According to r²SCAN with HSE06 band edges, the F$_\text{O}$ defect in Ge(TeO$_3$)$_2$ (No. 14) (site 4e at 0.27 0.71 0.59, in the growth that favours it most) has a formation energy with Fermi level at valence band top (charge +1) of -1.98 eV, a formation energy with Fermi level at valence band top (charge 0) of 1.21 eV and a formation energy with Fermi level at valence band top (charge -1) of 5.29 eV.
At the HSE06 hybrid DFT level, the S$_\text{P}$ defect (site 1 of 2) in LaYIr$_2$P$_2$O$_2$ (No. 99) (1 in 8) shows a substitution energy of 0.76 eV.